Calculated properties

At the rVV10 level, a 2D form of CdCl2-type NiO<sub>2</sub> (number of layers: 4) shows a cleaving energy of 0.5 J/m².
At the r2SCAN+D3(BJ) level, a 2D form of SbSeO (#5) (number of layers: 4) shows a cleaving energy of 0.4 J/m².
At the rVV10 level, a sheet of Bi2PoSe2 (R3m) (1 layer) shows a cleaving energy of 0.5 J/m².
At the rVV10 level, a sheet of Sn2S3 (P21/m) (2 layers) shows a cleaving energy of 0.5 J/m².
According to r2SCAN+D4, a sheet of AsP (P21/m) (4 layers) has a cleaving energy of 0.2 J/m².
According to PET-OMat-S+D3(BJ) (machine-learned potential), a sheet of HgPtCl6 (C2/m) (2 layers) has a cleaving energy of 0.3 J/m².
At the HSE06+D3 level, a 2D form of NaCN<sub>4</sub>H<sub>3</sub>O (#51) (number of layers: 2) shows a cleaving energy of 0.9 J/m².
According to rVV10, a 2D form of gallium selenide GaSe<sub>2</sub> (#2) (number of layers: 4) has a cleaving energy of 0.4 J/m².